First-principles data

Q: What does DFT (r2SCAN) give for Au5Mn (No. 123)?
A: The mean Bader charge (Mn) is 1.01 e and the mean Bader charge (Au) is -0.20 e.

Q: What does DFT (r2SCAN) give for CuO (No. 12)?
A: The log moment slope with log volume is 0.19 and the hydrostatic bulk modulus is 134 GPa.

Q: What does DFT-PBEsol give for beta-TiAl2O5 (No. 63) (-2.4% uniaxial strain parallel to [010]) (remark: without LO-TO splitting)?
A: The highest zone-center phonon frequency is 896 cm-1.

Task: estimate the DFT (r2SCAN) result for InZn3Hf4 (No. 47).
Answer: interband ε2 (0.5 eV) 54, interband ε2 (0.75 eV) 48, interband ε2 (1 eV) 39, interband ε2 (1.25 eV) 25, interband ε2 (1.5 eV) 20 and interband ε2 (2 eV) 16

Q: What does DFT (r2SCAN) give for Gd3EuS4 (No. 47)?
A: The free path beyond which half of the heat is carried at 300 K by the Boltzmann equation in r2SCAN is 480.7 nm and the share of the heat-carrying phonons' scattering that is by four-phonon collisions at 300 K by the Boltzmann equation in r2SCAN is 36.5 %.

Q: What does DFT (r2SCAN) give for geikielite (TiMgO3)?
A: The computed least direct gap is 4.08 eV.
Measurements on TiMgO3 (R-3) find a band gap of 3.7 eV (298 K).

Task: estimate the r2SCAN+SOC result for electrons in GaVO4 (I-4).
Answer: Seebeck coefficient at 300 K (doping 1e+18 per cm³) -589 μV/K, Seebeck coefficient at 300 K (doping 1e+19 per cm³) -392 μV/K, Seebeck coefficient at 300 K (doping 1e+20 per cm³) -202 μV/K and Seebeck coefficient at 300 K (doping 1e+21 per cm³) -64 μV/K

Q: What does DFT (r2SCAN) give for the (001) surface of Ir3Si4 (Pnma) (ending in Si over Ir (out of IrSi), half a plane of Ir, Si, Si, Si (out of IrSi), Ir and Si)?
A: The tensile surface stress averaged over directions is 0.4 N/m.

Q: What does r2SCAN+rVV10 with HSE06 band edges give for Cu3TaSe4(100) (P-43m) on top of InP(100) (F-43m), fit 2?
A: The valence offset (film less substrate) is -1.09 eV and the conduction offset (film less substrate) is -0.0778 eV.

Q: What does r2SCAN with HSE06 band edges give for Co replacing Zr in tetragonal ZrO2 (remark: further charges may be stable)?
A: The unpaired electrons (charge +3) is 2, the unpaired electrons (charge 0) is 5, the unpaired electrons (charge -1) is 4, the unpaired electrons (charge -2) is 3 and the unpaired electrons (charge -3) is 2.

Q: What does Boltzmann equation in r2SCAN give for TmBN2 (No. 166) (temperature: 300)?
A: The mean lattice thermal conductivity at 300 K by the Boltzmann equation in r2SCAN is 33.26 W/(m K), the lattice thermal conductivity in r2SCAN at 300 K in the worst direction is 28.5 W/(m K), the ratio of the best direction's lattice thermal conductivity to the worst's at 300 K by the Boltzmann equation in r2SCAN is 1.50, the mean width of the phonons, as a share of their frequency, at 300 K by the Boltzmann equation in r2SCAN is 1.13 % and the share of the lattice thermal conductivity that is tunnelling between modes at 300 K by the Boltzmann equation in r2SCAN is 0.40 %.

Task: estimate the r2SCAN+rVV10 result for C10H8N4 (No. 2).
Answer: computed band gap 1.9 eV

Q: What does DFT (r2SCAN) give for InScS2 (No. 160) (remark: signs depend on the cell's orientation)?
A: The piezoelectric strain coefficient (d15) is 40.1 pC/N, the piezoelectric strain coefficient (d22) is -7.3 pC/N, the piezoelectric strain coefficient (d31) is 9.9 pC/N and the piezoelectric strain coefficient (d33) is 40.0 pC/N.

Q: What does DFT (r2SCAN) give for SnScCuS3 (No. 11)?
A: The field gradient Vzz (Cu) is 1.18 ×10²¹ V/m², the field gradient's asymmetry (Cu) is 0.46, the quadrupole coupling size (Cu) is 6.30 MHz, the highest NQR line (Cu) is 3.26 MHz, the field gradient Vzz (Sc) is 1.08 ×10²¹ V/m² and the field gradient's asymmetry (Sc) is 0.99.

Q: What does DFT (r2SCAN) give for a (10-10) slab of trigonal ZrLi2F6 (top layer LiF2, then ZrF2, from the bulk band edges)?
A: The surface electron affinity is 1.9 eV.

Task: estimate the r2SCAN+DMFT at 600 K with a fixed double counting result for Co9Ta2Ti (No. 123) (double counting: fixed, bands: r2scan, kelvin: 600).
Answer: magnetic ions' share of the states at the poorer edge of the gap by DMFT, taken as 0 if there is no gap or a wide band sets it 0.00 %